r²SCAN predicts that BaPtGe3(100) surface in I4mm (outermost layer BaPtGe3, subsurface BaPtGe3) has an E_vac − EF of 3.7 eV.
r²SCAN+U gives Mn5O8 in C2/m a square root of the a-axis mean-square displacement of Mn at 298 K of 0.066 Å, an RMS atomic displacement (Mn, b axis, 298 K) of 0.064 Å, an rms displacement of Mn along c at 298 K of 0.065 Å, a square root of the a-axis mean-square displacement of O at 298 K of 0.075 Å, an RMS atomic displacement (O, b axis, 298 K) of 0.071 Å and an rms displacement of O along c at 298 K of 0.072 Å.
r²SCAN gives Hf2AgZn2 in P4/mbm a B0 of 126 GPa.
vdW-DF-C09 predicts that CuHg2InSe4 in I-4 has a minimum optical phonon frequency ω_min at the Γ point (imaginary modes negative) of 14.31 cm⁻¹.
EAM (force field) predicts that Pd2PtNi9 in P4/mmm has a B0 of 179 GPa.
Experiment gives HgO (Pnma) a band gap of 2.2 eV. HSE06+D3(BJ) gives mercury monoxide (HgO) in P63mc a calculated energy gap of 0.0 eV.
r²SCAN+U gives Fe(PO4)F in C2/c (at 600 K) a third-order force as a percentage of the second-order force for classical thermal displacements of 27, a percentage contribution of four-phonon processes to the scattering of heat-carrying phonons of 25 and a tunnelling contribution as a percentage of thermal conductivity of 27.
As measured, ZnSiAs2 (I-42d) has a formation enthalpy of -92.9 kJ/mol. r²SCAN+rVV10 gives chalcopyrite zinc silicon diarsenide an E_form of -0.3 eV atom⁻¹.
r²SCAN+U gives KCaUCl6 in P-31c a first-neighbor distance r(Ca–Cl) of 2.74 Å, a first-neighbor distance r(U–Cl) of 2.78 Å and a first-neighbor distance r(K–Cl) of 3.17 Å.
r²SCAN predicts that bismuth tetratitanate (Bi2Ti4O11) in C2/c (remark: without LO-TO splitting) has a maximum zone-center phonon frequency (no LO-TO splitting) of 891 cm⁻¹.
HSE gives scheelite LuNbO4 in I41/a a calculated energy gap of 5.5 eV.
HISS predicts that Sb incorporated on the Bi sublattice in Cu2BiO4 in C2/c (1 in 4) has a total spin magnetic moment of the cell of 6 μ_B and a max. atomic spin moment ms of 0.747 μ_B.